Q: What does PBE give for monoclinic NiP2 (C2/c)?
A: The cell volume V (Z = 4) is 178.9 Å³ and the volume per atom is 14.91 Å³.

Q: What does r²SCAN give for PdBi3 (P-3m1)?
A: The cell volume V (8 atoms) is 228.1 Å³.

Task: estimate the PET-OMAD-S (machine-learned potential) result for Rb<sub>2</sub>AgInF<sub>6</sub> (rubidium silver indium fluoride) (Fm-3m).
Answer: cell volume V (40 atoms) 704.7 Å³ and volume per atom 17.62 Å³

Task: estimate the PBEsol result for NbCo<sub>3</sub>Si<sub>2</sub> (niobium cobalt silicide) (P4/mmm).
Answer: cell volume V 68.18 Å³ and number of atoms in the cell 6

Task: estimate the r²SCAN+rVV10 result for (CH<sub>4</sub>)(S<sub>8</sub>) (Imm2).
Answer: cell volume V (Z = 2) 532.7 Å³

Q: What does HSE06 give for Br<sub>3</sub>ClCsCu<sub>2</sub>Tl (P1) (remark: doubtful: it relaxed to a cell whose proportions differ from the given one's by over 8%)?
A: The cell volume V (8 atoms) is 293.5 Å³.

Q: What does r²SCAN+rVV10 give for AlInSSe<sub>2</sub> (P3m1)?
A: The cell volume V is 121.0 Å³ and the number of formula units Z is 1.

Task: estimate the r²SCAN result for BaY<sub>2</sub>O<sub>2</sub> (barium yttrium oxide) (I4/mmm).
Answer: cell volume V 291.1 Å³ and number of atoms in the cell 10

Q: What does PET-OMat-S (machine-learned potential) give for CsRbZrCl<sub>6</sub> (cesium rubidium zirconium chloride) (F-43m)?
A: The cell volume V is 1195 Å³ and the number of atoms in the cell is 36.

Task: estimate the r²SCAN result for Nb<sub>3</sub>MoRu<sub>2</sub> intermetallic (Cmmm).
Answer: cell volume V (12 atoms) 192.4 Å³

Q: What does r²SCAN+rVV10 give for V<sub>2</sub>MoTc<sub>2</sub>Cl<sub>15</sub> (vanadium molybdenum technetium chloride) (C2)?
A: The cell volume V is 1778 Å³ and the number of formula units Z is 4.

Task: estimate the HSE06+D3 result for Cu<sub>3</sub>NbSe<sub>2</sub>Te<sub>2</sub> (Cmm2).
Answer: cell volume V (16 atoms) 368.0 Å³

Task: estimate the r²SCAN+U result for CaMn<sub>8</sub>O<sub>16</sub> (calcium manganese oxide) (Pc).
Answer: cell volume V 541.5 Å³ and number of atoms in the cell 50

Q: What does PBEsol give for Ti3C2Al (P63/mmc)?
A: The cell volume V is 149.2 Å³ and the number of formula units Z is 2.

Task: estimate the SevenNet-0 (machine-learned potential) result for GeSi<sub>2</sub>Sn (P31m).
Answer: cell volume V 296.4 Å³ and number of formula units Z 3

Task: estimate the r²SCAN result for SrP (strontium phosphide) (P-62m).
Answer: cell volume V (Z = 6) 341.9 Å³ and volume per atom 28.49 Å³

Task: estimate the r²SCAN result for Sr<sub>2</sub>ZnSn<sub>3</sub> intermetallic (P6<sub>3</sub>/mmc).
Answer: cell volume V 365.5 Å³, number of atoms in the cell 12 and volume per atom 30.46 Å³

Q: What does PET-OMat-S (machine-learned potential) give for NbRu<sub>4</sub>Mo intermetallic (P-6m2)?
A: The cell volume V is 89.91 Å³ and the number of atoms in the cell is 6.

Task: estimate the r²SCAN result for CsCl<sub>4</sub> (cesium chloride) (Pm-3m).
Answer: cell volume V (5 atoms) 142.7 Å³

Q: What does LDA give for ScGa<sub>3</sub>C (scandium gallium carbide) (Pm-3m)?
A: The cell volume V is 77.55 Å³ and the number of atoms in the cell is 5.

Q: What does PET-OMAD-S (machine-learned potential) give for In7AlAs8 (Pmm2)?
A: The cell volume V is 440.6 Å³ and the number of atoms in the cell is 16.

Q: What does r²SCAN give for AgZnMn<sub>4</sub>Se<sub>8</sub> (silver zinc manganese selenide) (F-43m)?
A: The cell volume V is 1228 Å³ and the number of formula units Z is 4.

Task: estimate the r²SCAN result for Ba<sub>3</sub>TaVO<sub>8</sub> (barium tantalum vanadium oxide) (P-3).
Answer: cell volume V (78 atoms) 1220 Å³ and volume per atom 15.64 Å³

Q: What does r²SCAN give for RaRh<sub>4</sub>O<sub>8</sub> (radium rhodium oxide) (R-3m)?
A: The cell volume V (hexagonal axes) is 615.0 Å³ and the number of formula units Z is 3.